Simulation summary

Formula & Space group & Theory & Magnetic moment at the P site [μB] \\
\hline
Cs5 I2 P2 & Cmce, #64 & r²SCAN+rVV10 & 0.14 \\